| crystal | symmetry | system | functional | result |
|---|---|---|---|---|
| (001) CdAg2SiSe2S2 surface | C2, no. 5 | top layer a half-occupied layer of Cd, then Se, from the bulk band edges | DFT-r2SCAN | surface ionization energy 5.5 eV |
| copper mercury indium telluride CuHgInTe3 | C222_1, no. 20 | (100) slab | DFT-r2SCAN | surface ionization energy 4.7 eV |
| (11-20) Zn3Cd2S3Se2 surface | R3m, no. 160 | slab thickness = 4.0 Å | DFT-HSE06 | surface ionization energy 6.6 eV |
| barium tungsten oxide Ba2W3O10 | C2/m, no. 12 | (001) slab, top layer a half-occupied layer of O, then WO2, from the bulk band edges | r2SCAN+U | surface ionization energy 5.0 eV |
| (210) pyrite-type MgTe2 surface | - | top layer a half-occupied layer of Mg, then Te, from the bulk band edges | r2SCAN+rVV10 | surface ionization energy 5.4 eV |
| barium aluminum oxide BaAl4O7 | Pmn2_1, no. 31 | (100) slab, top layer Al, then 2 O, from the bulk band edges | DFT-HSE06 | surface ionization energy 7.9 eV |
| strontium lutetium oxide Sr3Lu2O6 | I4/mmm, no. 139 | (101) slab, top layer O, then Lu, from the bulk band edges | DFT-HSE06 | surface ionization energy 5.0 eV |
| SrCa2O3 | P-3m1 | (10-12) surface, ending in SrCa2O3 over SrCa2O3, from the bulk band edges | DFT-r2SCAN | surface ionization energy 4.2 eV |
| (001) BaP4Te2 surface | Pnma, no. 62 | top layer P, then P and BaTe, from the bulk band edges | r2SCAN+rVV10 | surface ionization energy 5.1 eV |
| YMoO4 | C2/c | (010) surface, ending in 2 O over Y, from the bulk band edges | r2SCAN+U | surface ionization energy 5.8 eV |
| beryllium nitride Be3N2 | - | (10-10) thin film, ~7 Å thick | DFT (LDA) | ionization potential 5.0 eV |
| (001) Bi2AsS2 surface | P-1, no. 2 | - | r2SCAN+D4 | surface ionization energy 6.0 eV |